Computed values

- TaFe3 (space group Pm-3m): LDA net moment 0.64 μB per atom
- Mg2TeSe (space group I-42d), Mn on Mg's site: r2SCAN+rVV10 with HSE06 band edges (remark: further charges may be stable) zero phonon line (electron capture at charge +1) 3.04 eV, relaxation energy (electron capture at charge +1) 0.31 eV, mean phonon energy (electron capture at charge +1) 27 meV, emission peak if radiative (electron capture at charge +1) 2.73 eV